formula	symmetry	functional	unit-cell volume [Å³]	number of formula units Z
Zn4TeS3	P-43m	DFT-PBE	178.8	1